Computed values

At the DFT (r2SCAN) level, MnRb2Se2 (space group Ibam, #72) shows a mean-field critical temperature of 589 K and a T_CW of -608 K.
According to PET-OMat-S (machine-learned potential), Ga2NiFe4 (space group R-3m, #166) has a bulk modulus B of 147 GPa.
According to DFT (r2SCAN), the (001) face of WZn2O4 (space group C2/c, #15) (t_film = 8.7 Å) (remark: doubtful: the cells may differ in a second way, such as a distortion that only some of them made, so their differences needn't come from the stated change) has a specific surface energy of 0.87 J/m2.
At the DFT (r2SCAN) level, MgAu2ZnGa (space group P3m1) shows a spectral reflectance R(λ) at 450 nm of 61 %, a spectral reflectance R(λ) at 550 nm of 54 %, a spectral reflectance R(λ) at 633 nm of 56 % and a spectral reflectance R(λ) at 650 nm of 56 %.